Simulation summary

| Formula | Symmetry | Functional | Energy above hull (E_hull) [meV atom⁻¹] | Cohesive energy [eV atom⁻¹] | Density of states at the Fermi level [per eV per atom] | Bare Sommerfeld coefficient [mJ/(mol K²)] | D_calc [g/cm³] | Heat of formation with spin-orbit effects included [eV atom⁻¹] |
|---|---|---|---|---|---|---|---|---|
| tetragonal CHfInTi2 | P4/mmm, No. 123 | r²SCAN | 42 | 5.76 | 0.52 | 6.10 | 8.19 | -0.611 |